Computed values

[r²SCAN] AuHg4Pt3Sc4 [No. 99]: unit cell volume = 224.9 Å³, number of formula units Z = 1
[HSE] Sc2RuPt [P4/mmm]: unit cell volume (4 atoms) = 67.29 Å³